DFT results

Crystal	Space group	Functional	Result
Cu₆AlGa	P6̄m2	PBEsol	cell volume 95.91 Å³; number of atoms in the cell 8
U₂Co₂Al	P4/mbm	r2SCAN	cell volume (Z = 2) 171.8 Å³